DFT results

With r²SCAN, we obtain for Ba3Pt4Zn7 [C2/m, no. 12] a Ba-5d N(EF) per eV per Ba atom of 0.59, a Pt-5d N(EF) per eV per Pt atom of 0.18 and a Zn-3d N(EF) per eV per Zn atom of 0.007.